Computed values

Al2PbO4 (Ama2) by GGA-PBEsol → unit cell volume 397.2 Å³, number of formula units Z 4
half-Heusler AlLiGe by MACE-MPA-0 (machine-learned potential) → unit cell volume (Z = 4) 215.3 Å³, volume per atom 17.95 Å³
PbCa2SrTe4 (P2/m) by WC → unit cell volume (Z = 1) 265.1 Å³, volume per atom 33.14 Å³
SiGe (P63mc) by PET-OMAD-S (machine-learned potential) → unit cell volume (8 atoms) 170.1 Å³, volume per atom 21.26 Å³
Cd2PbRb2Se4 (C2/m) by PET-OMAD-S+D3(BJ) (machine-learned potential) → unit cell volume 512.2 Å³, number of atoms in the cell 18
GaBN2 (R3m) by MS2 → unit cell volume (hexagonal axes) 105.7 Å³, number of formula units Z 3
Ca2Ti2O5 (P4/mmm) by HSE → unit cell volume 108.4 Å³, number of atoms in the cell 9, volume per atom 12.05 Å³
Sn2NF4Cl (Pmmm) by GGA-PBEsol → unit cell volume (Z = 1) 161.5 Å³
NaRuO(PO4) (C2/c) by r²SCAN → unit cell volume (32 atoms) 358.4 Å³
In4P2NSb (P3m1) by DFT-LDA → unit cell volume (Z = 1) 193.8 Å³
Pd2GeSi (Pmn21) by PET-OMAD-S (machine-learned potential) → unit cell volume 121.2 Å³, number of atoms in the cell 8
Na3Li2Fe3Zr4O15 (P-62m) by r²SCAN → unit cell volume (Z = 1) 322.1 Å³
GaIn2W2C (Amm2) by MACE-MPA-0 (machine-learned potential) → unit cell volume 215.1 Å³, number of atoms in the cell 12, volume per atom 17.92 Å³
TiO2 (P6222) by GGA-PBEsol → unit cell volume (9 atoms) 176.1 Å³, volume per atom 19.57 Å³
CrCsS2O8 (P321) by PBE+U → unit cell volume (12 atoms) 202.6 Å³, volume per atom 16.88 Å³
VTa2N5 (P21/m) by r²SCAN → unit cell volume 388.2 Å³, number of atoms in the cell 32, volume per atom 12.13 Å³
TiBaSb (P4/nmm) by r²SCAN → unit cell volume (6 atoms) 208.5 Å³, volume per atom 34.75 Å³
SnHgCu2Te4 (I-42m) by GGA-PBEsol → unit cell volume 471.6 Å³, number of formula units Z 2
SnY4Mg3 (R-3m) by MACE-MPA-0 (machine-learned potential) → unit cell volume (hexagonal axes, 24 atoms) 650.4 Å³
Cd4Y (Pmma) by HSE → unit cell volume (10 atoms) 236.3 Å³, volume per atom 23.63 Å³
Tl4H4TeSe3 (P1) by SevenNet-l3i5+D3(BJ) (machine-learned potential) (remark: doubtful) → unit cell volume 313.0 Å³, number of atoms in the cell 12
TaBiCs2O6 (Fm-3m) by r²SCAN → unit cell volume 594.4 Å³, number of atoms in the cell 40
Ga3YN4 (C2/m) by GGA-PBE → unit cell volume (Z = 2) 183.0 Å³
C8H10P2 (P21/c) by r2SCAN+D3(BJ) (remark: doubtful: two programs disagree under rVV10) → unit cell volume 440.2 Å³, number of atoms in the cell 40, volume per atom 11.00 Å³
HfBi2CaO6 (R3) by GGA-PBEsol → unit cell volume (hexagonal axes, Z = 3) 440.5 Å³
InRuZr2 (P4/mmm) by HSE → unit cell volume (Z = 1) 79.25 Å³
Pb8LaCa3 (P-4m2) by r²SCAN → unit cell volume 404.2 Å³, number of atoms in the cell 12, volume per atom 33.68 Å³
GeO2 (I41/amd) by GGA-PBEsol → unit cell volume 250.1 Å³, number of atoms in the cell 12
WVO5 (I4mm) by GGA-PBE → unit cell volume 235.2 Å³, number of atoms in the cell 14
GaLiSSe (Pmn21) by PET-OMat-S (machine-learned potential) → unit cell volume (8 atoms) 178.7 Å³
Bi2PdY (P4/nmm) by r²SCAN → unit cell volume 202.8 Å³, number of atoms in the cell 8
RuFe7 (P-6m2) by PET-OMat-S (machine-learned potential) → unit cell volume (8 atoms) 86.33 Å³